DFT results

crystal, space group, functional, result
orthorhombic K2Li2SnTe4, Fmm2, "the study of doping limits (r2SCAN+rVV10, against HSE06's band edges)", depth of the n-type pinning level below the bottom of the conduction band 0.522 eV; p-type Fermi-level pinning energy above the valence-band maximum 0.48 eV
rhombohedral Ca2PI, R-3m, "the study of doping limits (r2SCAN+rVV10, against HSE06's band edges)", depth of the n-type pinning level below the bottom of the conduction band -0.65 eV; p-type Fermi-level pinning energy above the valence-band maximum 0.39 eV; larger of the doping-limit offsets EC − E_lim(n) and E_lim(p) − EV 0.39 eV
monoclinic AgAlTeS, Cc, "the study of doping limits (r2SCAN, against HSE06's band edges)", depth of the n-type pinning level below the bottom of the conduction band 1.05 eV; p-type Fermi-level pinning energy above the valence-band maximum 0.09 eV; minimum of the electron and hole doping limits 0.09 eV
triclinic barium hexatitanate (BaTi6O13), P-1, "the study of doping limits (r2SCAN, against HSE06's band edges)", depth of the n-type pinning level below the bottom of the conduction band 0.13 eV; p-type Fermi-level pinning energy above the valence-band maximum 1.80 eV
tetragonal calcium trisulfide (CaS3), P-421m, "the study of doping limits (r2SCAN, against HSE06's band edges)", depth of the n-type pinning level below the bottom of the conduction band 1.44 eV; p-type Fermi-level pinning energy above the valence-band maximum 0.47 eV
InSiSe3, P-31m, "the study of doping limits (r2SCAN+rVV10, against HSE06's band edges)", depth of the n-type pinning level below the bottom of the conduction band -0.446 eV
monoclinic NaGe3SbTe5, Cm, "the study of doping limits (r2SCAN+rVV10, against HSE06's band edges)", depth of the n-type pinning level below the bottom of the conduction band 0.632 eV
Sr3CaS4, Cmmm, "the study of doping limits (r2SCAN, against HSE06's band edges)", depth of the n-type pinning level below the bottom of the conduction band -1.181 eV; p-type Fermi-level pinning energy above the valence-band maximum -0.33 eV
cubic magnesium telluride (MgTe), F-43m, "the study of doping limits (r2SCAN, against HSE06's band edges)", depth of the n-type pinning level below the bottom of the conduction band -0.12 eV; p-type Fermi-level pinning energy above the valence-band maximum 0.26 eV
PrLuO3 perovskite, -, "the study of doping limits (r2SCAN, against HSE06's band edges)", depth of the n-type pinning level below the bottom of the conduction band 0.93 eV
tetragonal Cu2InGaTe4, I-4, "the study of doping limits (r2SCAN, against HSE06's band edges)", depth of the n-type pinning level below the bottom of the conduction band 0.43 eV; p-type Fermi-level pinning energy above the valence-band maximum -0.29 eV; minimum of the electron and hole doping limits -0.29 eV
Cu3Ga3Te4Se2, C2, "the study of doping limits (r2SCAN, against HSE06's band edges)", depth of the n-type pinning level below the bottom of the conduction band 0.56 eV; p-type Fermi-level pinning energy above the valence-band maximum -0.27 eV
tetragonal Cd2SbI, I-42d, "the study of doping limits (r2SCAN+rVV10, against HSE06's band edges)", depth of the n-type pinning level below the bottom of the conduction band 0.14 eV; p-type Fermi-level pinning energy above the valence-band maximum 0.40 eV